formula & space group & theory & result \\
\hline
K3Bi3USe8 & R-3m & r2SCAN+rVV10 & maximum integrated spin magnetization within an atomic sphere 2.01 Bohr magnetons \\
Y6Fe2Zn & Immm & r2SCAN & maximum integrated spin magnetization within an atomic sphere 2.41 Bohr magnetons \\
TiNbO$_{4}$ & C2/m & r2SCAN+U & maximum integrated spin magnetization within an atomic sphere 0.62 Bohr magnetons \\
Mn$_{6}$Ge$_{2}$CN & P-4m2 & r2SCAN & maximum integrated spin magnetization within an atomic sphere 3.27 Bohr magnetons; average spin splitting in the highest 1 eV of occupied states 0.409 eV; average spin splitting in the lowest 1 eV of unoccupied states 0.17 eV; maximum spin polarisation of the current 25 %; ΔE (lowest non-altermagnetic order minus lowest altermagnetic order) 30 meV per magnetic atom \\
LiCm$_{2}$HO$_{3}$ & Immm & r2SCAN & maximum integrated spin magnetization within an atomic sphere 6.38 Bohr magnetons \\
MnOs$_{2}$O$_{8}$ & P-1 & r2SCAN+rVV10 & maximum integrated spin magnetization within an atomic sphere 3.55 Bohr magnetons \\
BaAgPb$_{2}$F$_{8}$ & P-1 & r2SCAN & maximum integrated spin magnetization within an atomic sphere 0.56 Bohr magnetons \\
ScTi$_{2}$ & Cmcm & r2SCAN & maximum integrated spin magnetization within an atomic sphere 0.66 Bohr magnetons; ΔE (lowest non-altermagnetic order minus lowest altermagnetic order) -8.1 meV per magnetic atom \\
(O$_{2}$)Bi$_{2}$F$_{7}$ & C2/m & r2SCAN+rVV10 & maximum integrated spin magnetization within an atomic sphere 0.50 Bohr magnetons \\
BaFe2Al9 & P6/mmm & r2SCAN & maximum integrated spin magnetization within an atomic sphere 1.19 Bohr magnetons \\
NaAuNpTe$_{3}$ & Cmcm & r2SCAN+rVV10 & maximum integrated spin magnetization within an atomic sphere 3.39 Bohr magnetons; ΔE (lowest non-altermagnetic order minus lowest altermagnetic order) -11 meV per magnetic atom \\
TaCrAl & Amm2 & r2SCAN & maximum integrated spin magnetization within an atomic sphere 2.46 Bohr magnetons \\
Ba$_{2}$Mn$_{2}$As$_{2}$O & C2/m & r2SCAN & maximum integrated spin magnetization within an atomic sphere 3.62 Bohr magnetons \\
Co$_{4}$PtIn$_{5}$ & P4/mmm & r2SCAN & maximum integrated spin magnetization within an atomic sphere 1.30 Bohr magnetons \\
Na$_{3}$Fe$_{2}$(PO$_{4}$)$_{3}$ & C2/c & r2SCAN+U & maximum integrated spin magnetization within an atomic sphere 4.00 Bohr magnetons; average spin splitting in the highest 1 eV of occupied states 0.020 eV; average spin splitting in the lowest 1 eV of unoccupied states 0.004 eV; ΔE (lowest non-altermagnetic order minus lowest altermagnetic order) 1.1 meV per magnetic atom \\
K$_{2}$TcBrCl$_{5}$ & I4mm & r2SCAN+rVV10 & maximum integrated spin magnetization within an atomic sphere 2.06 Bohr magnetons \\